Simulation summary

Formula & Space group & Functional & Result \\
\hline
MnCr$_2$O$_6$ (manganese chromium oxide) & P2$_1$ & r2SCAN+U & cell volume 169.4 Å³; number of formula units Z 2; volume per atom 9.410 Å³ \\
Cs$_2$HgS$_2$ (cesium mercury sulfide) & Pbam & GGA-PBEsol & unit cell volume (Z = 2) 361.2 Å³; volume per atom 36.12 Å³ \\
Al$_2$Ti$_2$O$_7$ (aluminum titanium oxide) & C2/c & PET-OMAD-S (machine-learned potential) & unit-cell volume 520.0 Å³; number of formula units Z 4 \\
MoV2N & P4/nmm & r²SCAN & unit cell volume (8 atoms) 92.93 Å³; volume per atom 11.62 Å³ \\
Li4PbSe2I2 & P4/mmm & GGA-PBE & unit cell volume 254.8 Å³; number of formula units Z 1 \\
Cs$_2$SO$_4$ (cesium sulphate) & Pnma & r²SCAN & volume of the unit cell 568.1 Å³; number of formula units Z 4 \\
Ge$_7$S$_6$Te & R-3m & r²SCAN & unit cell volume (hexagonal axes) 861.9 Å³; number of atoms in the cell 42 \\
ZrTaC2 & P4/mmm & PET-MAD-S 1.6 (machine-learned potential) & cell volume V (4 atoms) 48.08 Å³ \\
CdHg$_3$Zn$_2$S$_6$ (cadmium mercury zinc sulfide) & P3m1 & Stillinger-Weber (force field) & unit cell volume 277.9 Å³; number of formula units Z 1 \\
Al$_2$AsSb & Pmm2 & SevenNet-0+D3(BJ) (machine-learned potential) & cell volume V 307.6 Å³; number of formula units Z 3 \\
Fe$_5$(TeO$_3$)$_6$Cl$_2$ & P1 & r2SCAN+U+rVV10 & cell volume V 432.8 Å³; number of formula units Z 1 \\
Ir-Pt compound IrPt$_8$ & I4/mmm & GGA-PBEsol & unit cell volume (18 atoms) 268.7 Å³; volume per atom 14.93 Å³ \\